First-principles data

With VASP (RPBE), we obtain for copper (111) held at 300 °C under a pressure of 100 Pa (remark: counted from water less hydrogen) an energy of oxygen in the adsorbed state of 1.02 eV.

Calculations on Pt3Ru-covered Rh(111) at P = 100 Pa and T = 250 °C with our DFT code (PBE) (remark: counted from water less hydrogen) yield an energy of oxygen in the adsorbed state of 1.17 eV.